r2SCAN gives magnesium indium oxide (Mg10In2O13) in No. 2 a magnetic moment of 0.00 μB/formula unit.

r²SCAN+rVV10 gives GeSi2Se6 in No. 122 a magnetic moment of 0.00 μB per formula unit.

r2SCAN predicts that the Eu-Ca-Sn-Pb compound Eu2Ca4Sn3Pb5 in No. 5 (remark: another spin order may be lower) has a total spin moment of 13.98 μB per formula unit.

r2SCAN predicts that the Mo-Pd compound MoPd4 in No. 87 has a total magnetic moment per formula unit of 0.00 μB.

r2SCAN gives sodium ruthenium hydride (Na4RuH6) in No. 128 a magnetic moment of 0.00 μB/formula unit.

r²SCAN+D4 gives SbBrCl2 in Pnma a net moment of 0.00 μB/formula unit.

PBE predicts that MnHfO3 in R-3 has a total magnetic moment of 0.00 μB/formula unit.

rev-vdW-DF2 predicts that ZnCdCuO3 in P4mm has a magnetic moment per formula unit of 0.09 μB.

r2SCAN predicts that nickel indium gallium selenide (Ni3InGaSe2) in No. 166 (remark: the magnetic order is undecided) has a total spin moment per formula unit of 0.32 μB.

PBEsol predicts that RbKNaCuF6 in No. 216 (remark: another spin order may be lower) has a total magnetic moment of 2.0 μB per formula unit.

r2SCAN gives magnesium ruthenium germanide (Mg2Ru2Ge) in No. 127 (remark: the magnetic order is undecided) a total magnetic moment of 0.6 μB/formula unit.

WC predicts that the Mo-Fe-Pt compound MoFePt2 in No. 47 has a magnetic moment of 0.00 μB/formula unit.

r2SCAN predicts that the Cr-Pt-Au compound Cr2PtAu5 in No. 139 (remark: another spin order may be lower) has a net moment per formula unit of 8.99 μB.

HSE06 gives strontium lanthanum vanadium oxide (SrLaVO4) in No. 107 (remark: other calculations of this phase find no net moment) a total spin moment of 2.00 μB/formula unit.

PW91 gives Fe4CoNi in Pm (remark: another spin order may be lower) a net moment per formula unit of 12.10 μB.

r2SCAN gives LaYO3 in R3c a net moment of 0.00 μB/formula unit.

r²SCAN+rVV10 predicts that CoCl2 in Fm-3m (remark: not the ground state) has a total spin moment of 3.0 μB per formula unit.

HSE06 gives TiReSeTe3 in No. 156 (remark: doubtful) a total spin moment of 0.13 μB/formula unit.

r²SCAN+rVV10 predicts that rubidium lanthanum selenide (RbLaSe4) in No. 125 has a net magnetic moment of 0.00 μB per formula unit.

r²SCAN+U predicts that CdI2-type VBr2 in P-3m1 has a magnetic moment of 0.00 μB/formula unit.

r2SCAN gives strontium calcium cadmium oxide (Sr4Ca9Cd4O17) in No. 123 a magnetic moment per formula unit of 0.00 μB.

HSE06 predicts that Y2ZnRuO6 in P21/m (remark: the magnetic order is undecided) has a net moment of 2.0 μB/formula unit.

HSE06 predicts that calcium iron nickel phosphide (Ca2FeNi3P4) in No. 115 (remark: not the ground state; doubtful: the cell isn't fully relaxed) has a net moment of 3.86 μB per formula unit.

r²SCAN+rVV10 gives MnRh3Sb4 in Aem2 a magnetic moment per formula unit of 0.00 μB.